Calculations on La$_3$Co$_{14}$Ir in P-62m with r²SCAN yield a net moment per formula unit of 22.92 μB.

Calculations on Ge3Si in P3m1 with r²SCANh yield a total spin moment of 0.00 μB per formula unit.

Calculations on Fe4CoPt in P2/m with LDA (remark: another spin order may be lower) yield a net moment of 12.99 μB per formula unit.

Calculations on CeAl2PuO6 in C2 with r²SCAN+U yield a net magnetic moment of 6.0 μB/formula unit.

Calculations on Sc$_7$Si$_3$ in Pnma with r²SCAN (remark: the magnetic order is undecided) yield a magnetic moment per formula unit of 0.65 μB.

With r²SCAN+rVV10, we obtain for AgPbBiTe$_3$ in P3m1 a total magnetic moment per formula unit of 0.00 μB.

With r²SCAN, we obtain for Fe$_3$Al$_2$ in Fdd2 a magnetic moment per formula unit of 7.05 μB.

With r²SCAN+U, we obtain for BaYFeO$_4$ in Pnma a magnetic moment of 0.00 μB per formula unit.

With HSEsol, we obtain for Cu$_3$SnP$_7$ in P2$_1$/m a total spin moment per formula unit of 0.00 μB.

With r²SCAN, we obtain for Ca$_7$Pd$_8$GaTe$_8$O$_{48}$ in P1 (remark: the magnetic order is undecided) a total spin moment of 1.00 μB/formula unit.

With r²SCAN+rVV10, we obtain for K$_2$PbCl$_6$ in Fm-3m a magnetic moment of 0.00 μB/formula unit.

With r²SCAN, we obtain for Ti$_2$CrMo in P4/mmm (remark: another spin order may be lower) a total magnetic moment of 2.74 μB/formula unit.

Calculations on Pd$_2$AsSe$_3$ in P2$_1$ with r²SCAN+rVV10 yield a total magnetic moment of 0.00 μB per formula unit.

Calculations on ErCu2In in #225 with HISS (remark: other calculations of this phase find no net moment) yield a total spin moment of 3.06 μB per formula unit.

Calculations on CuFeSeS in Cmm2 with r²SCAN yield a magnetic moment of 0.00 μB/formula unit.

Calculations on Li$_2$Mn$_3$BiO$_8$ in R-3m with PBE+U yield a total magnetic moment of 0.00 μB per formula unit.

Calculations on Na2Ac2V3O10 in I4/mmm with r²SCAN+U yield a magnetic moment per formula unit of 0.00 μB.

Calculations on LiGeI$_3$ in Imm2 with r²SCAN+rVV10 yield a total spin moment of 0.00 μB/formula unit.

Calculations on Hg$_3$SeS$_3$ in P1 with r²SCAN+rVV10 yield a net moment of 0.00 μB per formula unit.

With PBEsol, we obtain for BaAu2H2 in R3m a magnetic moment of 0.00 μB/formula unit.

With r²SCAN+D4, we obtain for Si$_2$IBr$_4$ in P-1 a total spin moment of 0.00 μB per formula unit.

Calculations on Mn2Ga2Si in P-3m1 with HSE06 yield a net magnetic moment of 5.64 μB/formula unit.

Calculations on MnPd$_5$ in P-62m with r²SCAN+rVV10 (remark: not the ground state) yield a net magnetic moment of 5.61 μB per formula unit.

Calculations on PaOF$_3$ in C2/m with r²SCAN+rVV10 yield a total magnetic moment per formula unit of 0.00 μB.

Calculations on MoRu$_3$ in P6$_3$/mmc with r²SCAN yield a total spin moment per formula unit of 0.00 μB.

Calculations on Ag$_3$PTe$_2$S$_2$ in Pmn2$_1$ with r²SCAN yield a magnetic moment of 0.00 μB per formula unit.

Calculations on Na2BiNbO6 in P21/c with r²SCAN yield a total spin moment of 0.00 μB/formula unit.

Calculations on NaMnCl3 in R-3 with optB86b-vdW (remark: other calculations of this phase find no net moment) yield a net magnetic moment per formula unit of 5.0 μB.

With r²SCAN, we obtain for alpha-UO$_3$ in P-3m1 a total spin moment per formula unit of 0.00 μB.

With r²SCAN, we obtain for LaCoSi$_2$ in Cmcm (remark: the magnetic order is undecided) a total magnetic moment per formula unit of 0.00 μB.

Calculations on LaCuBi$_2$ in I4/mmm with r²SCAN+rVV10 yield a net magnetic moment of 0.00 μB/formula unit.

With r²SCAN, we obtain for Co$_3$Al in Fm-3m a total spin moment per formula unit of 4.77 μB.